Computed values

Formula	Space group	Functional	Result
Ga4Pd3Zr2	Cmce	r2SCAN	unit cell volume 598.0 Å³; number of atoms in the cell 36
Sr2HfTiSe6	P4mm	SevenNet-0 (machine-learned potential)	unit cell volume 278.6 Å³; number of formula units Z 1
Cs2F6MnNa	I4/mmm	r2SCAN+U	unit cell volume (20 atoms) 332.4 Å³; volume per atom 16.62 Å³
Pb2TiZrO6	P4/mmm	PBEsol	unit cell volume 131.9 Å³; number of atoms in the cell 10
H2O2Sr	Aea2	r2SCAN	unit cell volume 244.8 Å³; number of formula units Z 4; volume per atom 12.24 Å³
SnGeO4	Cmmm	PBEsol	unit cell volume 134.8 Å³; number of atoms in the cell 12; volume per atom 11.23 Å³
vacancy-ordered double perovskite Rb2HfCl6	Fm-3m	PET-OMAD-S (machine-learned potential)	unit cell volume (36 atoms) 1027 Å³
Al4Ni	I4/m	PBE	unit cell volume 146.1 Å³; number of atoms in the cell 10
HfO3Sr	R-3	r2SCAN	unit cell volume (hexagonal axes, 30 atoms) 443.8 Å³
BaCuZn	P-6m2	LDA	unit cell volume 71.87 Å³; number of formula units Z 1
AgF2	Immm	r2SCAN+rVV10	unit cell volume (Z = 2) 81.60 Å³
SeTe7WZr3	Pm	r2SCAN+rVV10	unit cell volume (Z = 1) 352.2 Å³
fluorite-type SrCl2	Fm-3m	PBE	unit cell volume 352.9 Å³; number of formula units Z 4; volume per atom 29.41 Å³
Np3O12TeTl2	P-1	r2SCAN+U	unit cell volume (18 atoms) 342.4 Å³
Bi3Ir4P4Sb	P1	PBEsol	unit cell volume (Z = 1) 231.3 Å³
Br3MgZr	C2/m	r2SCAN	unit cell volume (Z = 4) 580.0 Å³; volume per atom 29.00 Å³
NaNbO7Se2	Cmcm	vdW-DF-cx	unit cell volume 605.6 Å³; number of atoms in the cell 44
CoCuZr	Cmcm	r2SCAN	unit cell volume 173.5 Å³; number of formula units Z 4
CaN2Ti	R-3m	r2SCAN	unit cell volume (hexagonal axes, Z = 3) 138.1 Å³
MgZn3O4	Pm	PBEsol	unit cell volume 94.85 Å³; number of formula units Z 1
AlN3Sc2	I4/mmm	MACE-MPA-0 (machine-learned potential)	unit cell volume (12 atoms) 128.4 Å³; volume per atom 10.70 Å³
Cd3S2Te	Cm	r2SCAN	unit cell volume (Z = 4) 682.9 Å³
Cu2HfS3	P21/m	HSE06	unit cell volume (Z = 2) 235.6 Å³
Sc8Ti	I4/mmm	r2SCAN	unit cell volume (18 atoms) 437.2 Å³; volume per atom 24.29 Å³